Calculated properties

crystal	symmetry	system	functional	remark	result	expt.
Nb2WB6	P6/mmm	-	DFT (r2SCAN)	-	density 8.86 g/cm3; cohesive energy (E_coh) 6.97 eV atom⁻¹; electronic DOS g(EF) 0.33 per eV per atom	-
IrCuAl2	P4/mmm	-	DFT-PBE	-	ρ × λ parallel to the c axis 8.896 10⁻¹⁶ Ω m²	-
MgPdF6	R-3	-	DFT-PBE	-	bulk modulus 30 GPa	-
Al2AsSb	P-4m2	-	DFT-PBE	-	electron effective mass m* 0.15 m_e	-
Na2BaVO4F	I4/mcm	-	DFT (r2SCAN)	-	cell volume per atom 14.3 Å3/atom	-
rock-salt strontium telluride	Fm-3m	-	DFT-PBE	-	Hill shear modulus 20.33 GPa; Hill-averaged Young's modulus 50.43 GPa; single-crystal elastic constant C11 75.23 GPa; single-crystal elastic constant C12 10.98 GPa; single-crystal elastic constant C44 14.83 GPa	-
Th2OsSi3	P6/mmm	-	DFT (r2SCAN)	-	density 9.89 g/cm3; cohesive energy (E_coh) 6.46 eV atom⁻¹; electronic DOS g(EF) 0.33 per eV per atom	-
potassium dicyanamide	C2/c	-	HSE06+D3	-	formation energy per atom -0.22 eV atom⁻¹	-
Fr2RbCoF6	Fm-3m	-	r2SCAN+U	-	cell volume per atom 19.9 Å3/atom	-
potassium pentafluorotellurate	Pbcm	-	DFT (r2SCAN)	-	formation energy per atom -2.58 eV atom⁻¹	-
SrFe2O4	Cmc21	-	DFT (r2SCAN)	-	formation energy per atom -2.16 eV atom⁻¹	-
BaSrSn	Pnma	-	hybrid DFT (HSE06)	-	calculated band-gap energy 0.47 eV	-
LiSr2MnN4	Cmc21	-	DFT (r2SCAN)	-	density 4.40 g/cm3; energy relative to the most stable decomposition products 72 meV per atom; cohesive energy (E_coh) 4.18 eV atom⁻¹	-
Ru2AlSi	P4/mmm	SL with (m, n) = (1, 1)	DFT-PBEsol	doubtful	D(E) averaged from about 0.4 eV below to about 0.4 eV above EF 0.406 states/eV per atom	-
GeSb2Te4	R3m	sheet, 2 layers	rev-vdW-DF2	-	cleavage energy 0.40 J/m^2	-
spinel CdCr2O4	Fd-3m	double counting: following, kelvin: 600	PBEsol+DMFT at 600 K, paramagnetic	-	paramagnetic bandgap Eg calculated with DMFT 2.9 eV; largest persistent on-site moment along one axis in the paramagnetic DMFT solution 2.9 μ_B; max. local √⟨m_z²⟩ (DMFT) 3.07 μ_B	-
U3AsP3	R3c	-	DFT (r2SCAN)	-	density 9.94 g/cm3; energy relative to the most stable decomposition products -7 meV per atom; cohesive energy (E_coh) 5.39 eV atom⁻¹; electronic DOS g(EF) 0.38 per eV per atom	-
Nb3Ag	Pm-3m	-	PW91	-	calculated band-gap energy 0.00 eV	Nb3Ag (phase not stated): band gap = 0 eV (a metal, no gap)
zinc-blende gallium(III) phosphide	-	-	at 0 K, r2SCAN	-	max. clamped EO coefficient rij 1.63 pm/V; maximum clamped electro-optic figure of merit n³r/ε (ε along the field) 4.09 pm/V; largest n³r at constant strain 46.6 pm/V	-
NdMnNiGe2	I-4m2	double counting: fixed, kelvin: 600	PBEsol+DMFT at 600 K with a fixed double counting	4f levels left out	proportion of states on the magnetic ions at the poorer edge of the DMFT band gap, defined as 0 if the gap is absent or set by a broad band 0.0 %	-
LiPbSi	P63/mmc	-	DFT (r2SCAN)	-	cell volume per atom 21.2 Å3/atom	-
BaCuGe	P63/mmc	-	DFT (r2SCAN)	-	cell volume per atom 26.0 Å3/atom	-
Hf2Ge	I4/mcm	-	DFT-PBEsol	-	cell volume per atom 18.8 Å3/atom	-
HfAl2	I4/mmm	lattice parameters set to TiAl2 values	DFT-PBE	-	calculated band-gap energy 0.00 eV	-